DFT results

When Co2AuAl3 (P4/mmm, no. 123) is calculated with r²SCAN, the reflectance at a wavelength of 450 nm is 45 %, the reflectance at a wavelength of 550 nm is 43 %, the reflectance at a wavelength of 633 nm is 42 % and the reflectance at a wavelength of 650 nm is 43 %.
We ran r²SCAN on La2BiNF (I-4m2, no. 119) and found that its reflectance at a wavelength of 450 nm is 26 %, its reflectance at a wavelength of 550 nm is 17 %, its reflectance at a wavelength of 633 nm is 17 % and its reflectance at a wavelength of 650 nm is 19 %.
When Ba2Ga5Ge3 (Ibam, no. 72) is calculated with r²SCAN, the reflectance at a wavelength of 450 nm is 60 %, the reflectance at a wavelength of 550 nm is 56 %, the reflectance at a wavelength of 633 nm is 52 % and the reflectance at a wavelength of 650 nm is 51 %.
When V2B (I4/mcm, no. 140) is calculated with r²SCAN, the reflectance at a wavelength of 450 nm is 56 %, the reflectance at a wavelength of 550 nm is 57 %, the reflectance at a wavelength of 633 nm is 59 % and the reflectance at a wavelength of 650 nm is 59 %.
We ran r²SCAN on Ca3PdPt2 (Cmmm, no. 65) and found that its reflectance at a wavelength of 450 nm is 57 %, its reflectance at a wavelength of 550 nm is 68 %, its reflectance at a wavelength of 633 nm is 73 % and its reflectance at a wavelength of 650 nm is 73 %.
We ran r²SCAN on PdAu6Zn2 (C2/m) and found that its reflectance at a wavelength of 450 nm is 51 %, its reflectance at a wavelength of 550 nm is 68 %, its reflectance at a wavelength of 633 nm is 78 % and its reflectance at a wavelength of 650 nm is 79 %.
We ran r²SCAN on YZrRh (Pmmn, no. 59) and found that its reflectance at a wavelength of 450 nm is 49 %, its reflectance at a wavelength of 550 nm is 49 %, its reflectance at a wavelength of 633 nm is 59 % and its reflectance at a wavelength of 650 nm is 59 %.
We ran r²SCAN on Ca2Zn4AlSi3 (P-4m2) and found that its reflectance at a wavelength of 450 nm is 58 %, its reflectance at a wavelength of 550 nm is 50 %, its reflectance at a wavelength of 633 nm is 46 % and its reflectance at a wavelength of 650 nm is 46 %.
We ran r2SCAN+rVV10 on CsH2Te (Cmcm) and found that its reflectance at a wavelength of 450 nm is 24 %, its reflectance at a wavelength of 550 nm is 19 %, its reflectance at a wavelength of 633 nm is 12 % and its reflectance at a wavelength of 650 nm is 11 %.
We ran r²SCAN on La2CuAg (Pmc21, no. 26) and found that its reflectance at a wavelength of 450 nm is 48 %, its reflectance at a wavelength of 550 nm is 58 %, its reflectance at a wavelength of 633 nm is 63 % and its reflectance at a wavelength of 650 nm is 65 %.
When La2ScRh3Sb4 (P-4m2, no. 115) is calculated with r²SCAN, the reflectance at a wavelength of 450 nm is 41 %, the reflectance at a wavelength of 550 nm is 43 %, the reflectance at a wavelength of 633 nm is 43 % and the reflectance at a wavelength of 650 nm is 43 %.
We ran r²SCAN on rock-salt VN and found that its reflectance at a wavelength of 450 nm is 41 %, its reflectance at a wavelength of 550 nm is 42 %, its reflectance at a wavelength of 633 nm is 47 % and its reflectance at a wavelength of 650 nm is 48 %.
We ran r²SCAN on Ca2Zn5Ga3 (Ibam) and found that its reflectance at a wavelength of 450 nm is 54 %, its reflectance at a wavelength of 550 nm is 53 %, its reflectance at a wavelength of 633 nm is 57 % and its reflectance at a wavelength of 650 nm is 59 %.